DFT results

isotropic Eliashberg theory in PBEsol predicts that LiSn (space group I2_13, #199) has a superconducting critical temperature Tc from the isotropic Eliashberg equations of 3.2 K.